We ran r2SCAN meta-GGA on Ba5SrZn4 (P4/mmm) and found that its colour CIELAB (L*) is 81, its colour CIELAB (a*) is 0.00, its colour CIELAB (b*) is -4 and its colour CIELAB (C*) is 4. We ran r²SCAN+rVV10 on La6Se5 (C2/m) and found that its absorption of a small sphere in water (400 to 700 nm) is 35 μm²/μm³ and its absorption of a small sphere in water (700 to 1350 nm) is 12 μm²/μm³. When RhAg3F8 (C222) is calculated with r2SCAN meta-GGA (remark: has imaginary modes; may be too low, without LO-TO splitting), the highest phonon frequency is 566 cm-1. When the cubic YB12(100)/tetragonal Sr2ZnN2(001) interface is calculated with r²SCAN+rVV10 (remark: this method failed a lab check: work of separation), the work of separation is 2.53 J/m². We ran r²SCAN+U on MgFeVP4O14 (P1) and found that its Neel temperature is 7.7 K, its mean field temperature is 13 K, its Curie Weiss temperature is -4.6 K, its magnon bandwidth is 2.5 meV, its fastest magnon speed is 0.66 km/s and its slowest magnon speed is 0.19 km/s. When SnAu4Ag (C2/m) is calculated with r2SCAN meta-GGA, the absorption of a small sphere in water (400 to 700 nm) is 20 μm²/μm³ and the absorption of a small sphere in water (700 to 1350 nm) is 2.6 μm²/μm³. We ran MS0 on K2SBr3Cl3 (Fmm2) and found that its hole mass (harmonic mean over directions) is 1.455 m_e and its energy of mixing from K2SCl6 and K2SBr6 in the Fm-3m structure is 4.883 meV/atom. We ran r2SCAN meta-GGA on Mo3W (C2/m) and found that its nearest neighbours (Mo–Mo) is 2.73 Å and its nearest neighbours (W–Mo) is 2.73 Å. When silicon yttrium calcium oxynitride glass (Si0.74Y0.15Ca0.11O0.761N0.703) is calculated with r²SCAN+rVV10 (remark: a learned potential made the glass), the density is 3.22 g/cm³. When Al2BAs3 (P3m1) (+3% biaxial strain in the (0001) plane, other dimensions held) is calculated with HSE06 hybrid DFT, the calculated band gap is 0.9 eV. When PuCrPbO6 (P-31c) is calculated with r²SCAN+U, the energy above hull is 248 meV/atom and the density is 7.66 g/cm³. When C21H13BF2N2S (P-1) is calculated with r²SCAN+rVV10 shifted to the HSE06 gap, the refractive index at 589 nm (at 39° from b) is 1.70, the refractive index at 589 nm (at 40° from a) is 2.20 and the refractive index at 589 nm (at 34° from c) is 5.84.